Formula, Space group, Theory, Net moment [μB/formula unit]
Na₂CuSbS₄, No. 82, DFT (r2SCAN), 0.00
SnCl₂, No. 164, HSE06+D3, 0.00
Hf(CN₂)₂, No. 15, r²SCAN+rVV10, 0.00
CoMn3Se4, I-42m, r²SCAN+rVV10, 2.0